When tetragonal Au3 Ba2 Ga4 Pt1 (P$\bar{4}$m2) is calculated with DFT (r2SCAN), the electrons per atom (filled shells, Ba 5p) is 6.0, the band centre from the Fermi level (filled shells, Ba 5p) is -13.49 eV, the electrons per atom (filled shells, Pt 5d) is 9.1, the band centre from the Fermi level (filled shells, Pt 5d) is -3.12 eV, the electrons per atom (filled shells, Au 5d) is 9.6 and the band centre from the Fermi level (filled shells, Au 5d) is -4.99 eV. When monoclinic Li1 Np2 Te6 Tl3 (C2/m) is calculated with r²SCAN+rVV10, the electrons per atom (filled shells, Te 5s) is 1.7, the band centre from the valence band top (filled shells, Te 5s) is -10.24 eV, the electrons per atom (filled shells, Te 5p) is 4.4 and the band centre from the valence band top (filled shells, Te 5p) is -1.72 eV. We ran DFT (r2SCAN) on trigonal Ag3 Mg4 Rh2 (P$\bar{3}$m1) and found that its electrons per atom (filled shells, Rh 4d) is 9.0, its band centre from the Fermi level (filled shells, Rh 4d) is -1.87 eV, its electrons per atom (filled shells, Ag 4d) is 9.9 and its band centre from the Fermi level (filled shells, Ag 4d) is -5.28 eV. We ran DFT (r2SCAN) on Rb2Cr2UO10 (P-1) and found that its electrons per atom (filled shells, Rb 4p) is 6.0, its band centre from the valence band top (filled shells, Rb 4p) is -8.06 eV, its electrons per atom (filled shells, Cr 3d) is 3.9, its band centre from the valence band top (filled shells, Cr 3d) is -3.48 eV, its electrons per atom (filled shells, U 6d) is 1.6 and its band centre from the valence band top (filled shells, U 6d) is -3.14 eV.